Calculated properties

Crystal  Space group  Functional  Remark  Net magnetic moment [μB per formula unit]
indium tungstate  #198  DFT (PBEsol)  -  0.00
Ti₅Cu₃  #115  r2SCAN meta-GGA  another spin order may be lower  2.32
Fe₂Co₅  #12  DFT-LDA  -  13.00
Ag₂AlSnSe₄  #82  r2SCAN+rVV10  -  0.78
Y₄ZrN₅  #139  r2SCAN meta-GGA  -  0.00
Ni₃W₇O₂₀  #12  r2SCAN meta-GGA  -  0.00
KCuSbBr₆  #5  r2SCAN+U+rVV10  -  0.00
ScZrN  #160  r2SCAN meta-GGA  the magnetic order is undecided  0.00
HgBrF₂  #164  r2SCAN meta-GGA  -  0.00
antimony triselenide  #164  r2SCAN+rVV10  -  0.00
BaSrTc₂O₆  #123  HSE06 hybrid DFT  -  0.00
Al₂(CO₃)₃  #176  r2SCAN+rVV10  -  0.00
Mg₂Zn₃S₅  #5  r2SCAN meta-GGA  -  0.00
Cu₂InO₄  #88  r2SCAN+U+rVV10  -  0.00
CaGdLi₂Pb₂  #12  r2SCAN meta-GGA  another spin order may be lower  7.08
FePd₈In₂  #71  r2SCAN meta-GGA  -  0.00